DFT-r2SCAN predicts that trigonal Y2Mg3Au4 in P-3m1, no. 164 has an interband contribution to ε_2 at 3 eV of 8.0 and an interband contribution to ε_2 at 5 eV of 5.5.
DFT-r2SCAN gives tetragonal TiTaAu in P4/nmm, no. 129 an interband contribution to ε_2 at 0.5 eV of 39, an interband contribution to ε_2 at 0.75 eV of 27, an interband contribution to ε_2 at 1 eV of 25, an interband contribution to ε_2 at 1.25 eV of 28, an interband contribution to ε_2 at 1.5 eV of 26 and an interband contribution to ε_2 at 2 eV of 28.
DFT-r2SCAN gives monoclinic Pd7Te3 in C2/m, no. 12 an interband contribution to ε_2 at 3 eV of 11 and an interband contribution to ε_2 at 5 eV of 6.4.
DFT-r2SCAN predicts that Sc2VCo3 in R-3m has an interband contribution to ε_2 at 0.5 eV of 46, an interband contribution to ε_2 at 0.75 eV of 36, an interband contribution to ε_2 at 1 eV of 34, an interband contribution to ε_2 at 1.25 eV of 36, an interband contribution to ε_2 at 1.5 eV of 31 and an interband contribution to ε_2 at 2 eV of 25.
DFT-r2SCAN gives hexagonal Ba2Sr3Al5Sn in P-6m2, no. 187 an interband contribution to ε_2 at 0.5 eV of 14, an interband contribution to ε_2 at 0.75 eV of 24, an interband contribution to ε_2 at 1 eV of 36, an interband contribution to ε_2 at 1.25 eV of 31, an interband contribution to ε_2 at 1.5 eV of 23 and an interband contribution to ε_2 at 2 eV of 20.
DFT-r2SCAN predicts that orthorhombic Y6CuAg5 in Immm, no. 71 has an interband contribution to ε_2 at 3 eV of 5.6 and an interband contribution to ε_2 at 5 eV of 6.0.
DFT-r2SCAN predicts that orthorhombic Ca2Pt6GeP in Pmmn, no. 59 has an interband contribution to ε_2 at 3 eV of 10 and an interband contribution to ε_2 at 5 eV of 5.4.
DFT-r2SCAN gives tetragonal Ag2Zn9Ga in P4/mmm, no. 123 an interband contribution to ε_2 at 3 eV of 8.1 and an interband contribution to ε_2 at 5 eV of 2.0.
DFT-r2SCAN predicts that monoclinic La2PtAu2 in C2/m, no. 12 has an interband contribution to ε_2 at 3 eV of 11 and an interband contribution to ε_2 at 5 eV of 7.0.
DFT-r2SCAN predicts that SrPtAgGa2 in P4/nmm has an interband contribution to ε_2 at 3 eV of 5.1 and an interband contribution to ε_2 at 5 eV of 4.9.
DFT-r2SCAN predicts that tetragonal CoNiZnAl in P4mm, no. 99 has an interband contribution to ε_2 at 3 eV of 8.8 and an interband contribution to ε_2 at 5 eV of 12.
DFT-r2SCAN predicts that MgNi6P4 in P-6m2 has an interband contribution to ε_2 at 3 eV of 12 and an interband contribution to ε_2 at 5 eV of 8.6.
DFT-r2SCAN predicts that tetragonal Ca2Rh5AlSi2 in P4/mbm, no. 127 has an interband contribution to ε_2 at 0.5 eV of 44, an interband contribution to ε_2 at 0.75 eV of 43, an interband contribution to ε_2 at 1 eV of 30, an interband contribution to ε_2 at 1.25 eV of 22, an interband contribution to ε_2 at 1.5 eV of 20 and an interband contribution to ε_2 at 2 eV of 19.
DFT-r2SCAN predicts that tetragonal La2YIn in P4/mmm, no. 123 has an interband contribution to ε_2 at 0.5 eV of 66, an interband contribution to ε_2 at 0.75 eV of 45, an interband contribution to ε_2 at 1 eV of 38, an interband contribution to ε_2 at 1.25 eV of 42, an interband contribution to ε_2 at 1.5 eV of 34 and an interband contribution to ε_2 at 2 eV of 18.
DFT-r2SCAN predicts that monoclinic Zr2GaSi in P21/m, no. 11 has an interband contribution to ε_2 at 0.5 eV of 23, an interband contribution to ε_2 at 0.75 eV of 25, an interband contribution to ε_2 at 1 eV of 22, an interband contribution to ε_2 at 1.25 eV of 20, an interband contribution to ε_2 at 1.5 eV of 20 and an interband contribution to ε_2 at 2 eV of 17.
DFT-r2SCAN gives orthorhombic Ca2Au3 in Cmcm, no. 63 an interband contribution to ε_2 at 0.5 eV of 44, an interband contribution to ε_2 at 0.75 eV of 25, an interband contribution to ε_2 at 1 eV of 15, an interband contribution to ε_2 at 1.25 eV of 14, an interband contribution to ε_2 at 1.5 eV of 18 and an interband contribution to ε_2 at 2 eV of 9.8.